Simulation summary

With DFT (r2SCAN), we obtain for Eu$_{7}$H$_{12}$Cl$_{2}$ (P-6) an energy above hull of 0.0 meV/atom, a cohesive energy of 3.19 eV/atom and a density of 6.14 g/cm³.
Calculations on SrMgSbF (P4/nmm) with DFT (r2SCAN) yield an energy above hull of 24 meV/atom, a cohesive energy of 3.89 eV/atom, a density of 4.45 g/cm³ and a formation energy with spin-orbit coupling of -2.154 eV/atom.
With r2SCAN+rVV10, we obtain for ordered AgGe$_{0.5}$Si$_{0.5}$Te$_{2}$ (Fmm2) an energy above hull of 72 meV/atom, a cohesive energy of 3.16 eV/atom, a density of 5.74 g/cm³ and a formation energy with spin-orbit coupling of -0.001 eV/atom.
Calculations on NaMgInBr$_{6}$ (P-31c) with r2SCAN+rVV10 yield an energy above hull of 10 meV/atom, a cohesive energy of 3.02 eV/atom and a density of 4.13 g/cm³.
Calculations on Hg$_{2}$GeO$_{4}$ (Fddd) with DFT (r2SCAN) yield an energy above hull of 2 meV/atom, a cohesive energy of 3.32 eV/atom, a density of 8.60 g/cm³ and a formation energy with spin-orbit coupling of -1.004 eV/atom.
Calculations on K3FeCl5 (I422) with r2SCAN+U+rVV10 yield an energy above hull of 31 meV/atom and a density of 2.40 g/cm³.
With DFT (r2SCAN), we obtain for Zn$_{2}$InGaO$_{5}$ (P6$_{3}$/mmc) an energy above hull of 16 meV/atom, a cohesive energy of 4.31 eV/atom and a density of 6.22 g/cm³.
With r2SCAN+rVV10, we obtain for C$_{8}$H$_{9}$BF$_{5}$NS (P-1) an energy above hull of 458 meV/atom, a cohesive energy of 4.54 eV/atom and a density of 1.74 g/cm³.
With DFT (r2SCAN), we obtain for Cu$_{2}$NpSb$_{2}$O$_{4}$Se$_{2}$ (C2/m) an energy above hull of 54 meV/atom, a cohesive energy of 4.53 eV/atom, a density of 7.64 g/cm³ and a formation energy with spin-orbit coupling of -1.458 eV/atom.
With DFT (r2SCAN), we obtain for KBrF$_{4}$ (potassium tetrafluorobromate) (I4/mcm) an energy above hull of 0.0 meV/atom, a cohesive energy of 2.69 eV/atom and a density of 3.08 g/cm³.
With r2SCAN+rVV10, we obtain for Rb3TlU2Te6 (C2/m) an energy above hull of 12 meV/atom, a cohesive energy of 3.73 eV/atom, a density of 5.99 g/cm³ and a formation energy with spin-orbit coupling of -1.061 eV/atom.
Calculations on Rb2KInH6 (Fm-3m) with DFT (r2SCAN) yield an energy above hull of 28 meV/atom, a cohesive energy of 2.05 eV/atom and a density of 3.04 g/cm³.